Calculated properties

According to r2SCAN meta-GGA, Mn4Ni5Al3 (P3m1) has a unit cell volume of 147.7 Å³, a number of formula units Z of 1 and a volume per atom of 12.31 Å³. According to AM05, eta-Cu2In (P63/mmc) has a unit cell volume (Z = 2) of 88.21 Å³ and a volume per atom of 14.70 Å³. At the DFT (PBEsol) level, SrCa3Au2O4Cl2 (Pm) shows a unit cell volume (12 atoms) of 230.7 Å³ and a volume per atom of 19.22 Å³. According to DFT (PBEsol), Ta3Co7NiAl (P3m1) has a unit cell volume of 144.5 Å³ and a number of atoms in the cell of 12. According to r2SCAN meta-GGA, PuCo2B2 (I4/mmm) has a unit cell volume (10 atoms) of 120.2 Å³ and a volume per atom of 12.02 Å³. According to MACE-MPA-0 (machine-learned potential), WH (tungsten monohydride) (P63/mmc) has a unit cell volume (Z = 2) of 35.57 Å³ and a volume per atom of 8.893 Å³. At the LAK level, CaIr2SiGe (I4mm) shows a unit cell volume of 176.0 Å³, a number of atoms in the cell of 10 and a volume per atom of 17.60 Å³. According to DFT (PBEsol), PbSnSe2 (R-3m) has a unit cell volume (hexagonal axes, 12 atoms) of 328.3 Å³ and a volume per atom of 27.36 Å³. According to MACE-MPA-0 (machine-learned potential), AgInGeSe4 (I-4) has a unit cell volume of 386.7 Å³, a number of atoms in the cell of 14 and a volume per atom of 27.62 Å³. According to PET-OMAD-S (machine-learned potential), wurtzite SiGe has a unit cell volume of 84.77 Å³ and a number of formula units Z of 2. According to MACE-MPA-0 (machine-learned potential), TiInN2 (C2/m) has a unit cell volume (16 atoms) of 182.8 Å³ and a volume per atom of 11.43 Å³. According to AM05, rock-salt CdS (Fm-3m) has a unit cell volume of 158.7 Å³ and a number of formula units Z of 4.